Calculations on ScHf2N3 in Immm with r2SCAN, from the optical spectrum yield a Drude plasma frequency of 7.43 eV.
Calculations on Cs<sub>6</sub>SiS<sub>4</sub> in P6<sub>3</sub>mc, hexagonal (wavelength: 633, thickness: 10) with PBEsol, from the optical spectrum yield a Drude plasma frequency of 1.16 eV.